DFT (r2SCAN) run on Pd-In compound Pd2In (Pnma, No. 62), (210) surface plane finished: work function = 4.6 eV
DFT (r2SCAN) run on Tm3B5O12 (Pmna, No. 53) finished: bulk modulus = 213 GPa
r²SCAN with spin–orbit coupling run on ordered Sr0.5Ca0.5Ga2O4 (Imm2, No. 44), p-type conduction finished: highest power factor over relaxation time (300 K) = 8.6 ×10¹⁰ W/(m K² s), highest power factor over relaxation time (600 K) = 9.8 ×10¹⁰ W/(m K² s), highest power factor over relaxation time (900 K) = 10 ×10¹⁰ W/(m K² s)
DFT (r2SCAN) run on Pt2Ge (platinum germanide) (I4/mmm, No. 139) finished: reflectance (450 nm) = 52 %, reflectance (550 nm) = 59 %, reflectance (633 nm) = 63 %, reflectance (650 nm) = 63 %
r²SCAN+rVV10 run on BaSe(100) on top of Ba2PCl(10-14) finished: work of separation = 0.858 J/m², shortest distance across = 3.22 Å, interface dipole = 0.238 eV
r²SCAN+U run on MgNiTiO(PO4)2 (Pnma, No. 62) finished: volume = 12 Å³/atom
r²SCAN with HSE06's shift run on amorphous As12Te50Se38 (remark: a learned potential made the glass) finished: refractive index at 1550 nm = 4.142
hybrid DFT (HSE06) run on KTlO2 (potassium thallium oxide) (R-3m, No. 166), (10-11) surface plane, outermost layer half a layer of K, subsurface O, from the bulk band edges finished: surface electron affinity = 2.6 eV
DFT (r2SCAN) run on RhZr gate on a-Al2O3 (remark: a learned potential made the glass; this method failed a lab check: effective work function on HfO₂) finished: effective work function = 3.81 eV
HSE06 with r²SCAN's spin-orbit shift run on 2D heterostructure HfS2/WSi2N4 finished: computed lower sheet's gap = 2.730 eV, computed upper sheet's gap = 2.007 eV
r²SCAN+U run on Cu2OF2 (Ibam, No. 72) finished: quadrupole coupling size (O) = 2.34 MHz, highest NQR line (O) = 0.670 MHz, field gradient Vzz (F) = 5.96 ×10²¹ V/m², field gradient's asymmetry (F) = 0.23
r²SCAN+rVV10 run on Ca2RhSb2 (C2/m) finished: absorption of a small sphere in water (400 to 700 nm) = 18 μm²/μm³, absorption of a small sphere in water (700 to 1350 nm) = 8.5 μm²/μm³